Computed values

When the 193Ir Mössbauer spectrum of Mg2Ir5PtB2 [#127] is calculated with r2SCAN, the mean IS (vs. metallic Ir) is -0.34 mm/s. We ran r2SCAN on the 193Ir Mössbauer spectrum of Ir11Zn6B5 [Pmm2] and found that its mean IS (vs. metallic Ir) is -0.58 mm/s. When the 193Ir Mössbauer spectrum of MgZr2Ir9 [#123] is calculated with r2SCAN, the mean IS (vs. metallic Ir) is 0.53 mm/s.